DFT results

Calculations on Ni on Ge's site in diamond-cubic Ge [Fd-3m] with r2SCAN with HSE06 band edges (remark: further charges may be stable) yield a number of unpaired electrons in the 0 charge state of 0.00, a number of unpaired electrons in the -1 charge state of 1 and a number of unpaired electrons in the -2 charge state of 0.00.
With r2SCAN+rVV10, we obtain for trigonal TiMoReS6 [P3m1, no. 156] (at 1 GPa) an average DOS within approximately ±0.2 eV of the Fermi level of 0.328 states/eV per atom, a degree of spin polarisation around E_F of 50.11 % and a largest atomic spin magnetic moment of 0.477 μB.
With r²SCAN, we obtain for LiBa4CuO4(CO3)2 [I-42m] (remark: signs depend on the cell's orientation) a r41 (ionic) of -2.93 pm/V and a r63 (ionic) of -0.51 pm/V.
With r2SCAN+rVV10, we obtain for triclinic C8H21NO4S [P-1, no. 2] a band gap pressure coefficient of 341 meV/GPa, a calculated V(dE_g/dV) of -3.60 eV, a calculated direct-gap volume deformation potential a_V of -3.70 eV and a bulk modulus of elasticity of 10.6 GPa.